DFT results

crystal; method; remark; Allen-Feldman thermal conductivity at 300 K [W/(m K)]; thermal diffusivity at 300 K [mm²/s]
amorphous (SiO2)0.302(Al2O3)0.117(TeO2)0.581; r2SCAN+rVV10; "a learned potential made the glass; this method failed its lab check; its conductivities tend to be low"; 0.533; 0.275
amorphous As26Se69S5 (at.%); r2SCAN+rVV10; "a learned potential made the glass; this method failed its lab check; its conductivities tend to be low"; 0.142; 0.108
amorphous (HfO2)0.722(La2O3)0.183(ZrO2)0.095; r2SCAN+rVV10; "a learned potential made the glass; this method failed its lab check; its conductivities tend to be low"; 0.777; 0.327
amorphous SnO2–Ga2O3–In2O3 (60.1 mol% SnO2, 25.2 mol% Ga2O3, 14.7 mol% In2O3); r2SCAN+rVV10; "a learned potential made the glass; this method failed its lab check; its conductivities tend to be low"; 0.814; 0.327
amorphous TiO2–HfO2 (77 mol% TiO2, 23 mol% HfO2); r2SCAN+rVV10; "a learned potential made the glass; this method failed its lab check; its conductivities tend to be low"; 1.06; 0.397
amorphous (La2O3)0.493(SiO2)0.284(ZrO2)0.224; r2SCAN+rVV10; "a learned potential made the glass; this method failed its lab check; its conductivities tend to be low"; 0.682; 0.324
amorphous Ge14Te34Se30S22 (at.%); r2SCAN+rVV10; "a learned potential made the glass; this method failed its lab check; its conductivities tend to be low"; 0.128; 0.104
amorphous (Ta2O5)0.429(HfO2)0.571; r2SCAN+rVV10; "a learned potential made the glass; this method failed its lab check; its conductivities tend to be low"; 0.741; 0.314